Computed values

Within r2SCAN+rVV10, C5H5Cl2N3 [Iba2, No. 45] is found to have a nearest neighbours (H–N) of 1.01 Å, a nearest neighbours (C–H) of 1.08 Å, a nearest neighbours (C–N) of 1.34 Å, a nearest neighbours (C–C) of 1.38 Å and a nearest neighbours (C–Cl) of 1.73 Å.

GaRh5Mg4 [P4/mmm, No. 123] was studied in DFT-r2SCAN, where its nearest neighbours (Rh–Ga) equals 2.59 Å and its nearest neighbours (Mg–Rh) equals 2.66 Å.